First-principles data

We ran DFT (PBEsol) on rhombohedral indium sulfide (In3S2) (No. 166) and found that its cell volume V (hexagonal axes, 15 atoms) is 356.9 Å³ and its volume per atom is 23.80 Å³.
We ran r2SCAN meta-GGA on tetragonal copper gallium phosphide (Cu17GaP9) (No. 119) and found that its unit cell volume is 738.7 Å³, its number of formula units Z is 2 and its volume per atom is 13.68 Å³.
We ran DFT-LDA on Ni (Im-3m) and found that its volume of the conventional unit cell (2 atoms) is 20.11 Å³.
When orthorhombic SiC3 (No. 44) is calculated with Tersoff (force field) (remark: doubtful: it relaxed to a cell whose proportions differ from the given one's by over 8%), the unit cell volume (16 atoms) is 133.7 Å³ and the volume per atom is 8.359 Å³.
We ran r2SCAN meta-GGA on hexagonal CmCl3 (No. 176) and found that its unit cell volume (8 atoms) is 201.9 Å³.
We ran DFT (PBE) on diamond cubic Si (Fd-3m) and found that its volume of the unit cell (8 atoms) is 163.6 Å³ and its volume per atom is 20.45 Å³.
We ran DFT (PBEsol) on rhombohedral thallium manganese tin chloride (Tl2MnSnCl6) (No. 148) (remark: not the ground state) and found that its unit cell volume (hexagonal axes) is 824.2 Å³ and its number of atoms in the cell is 30.
We ran r2SCAN meta-GGA on hexagonal lanthanum chromium germanide (LaCrGe3) (No. 194) and found that its volume of the unit cell (10 atoms) is 198.3 Å³.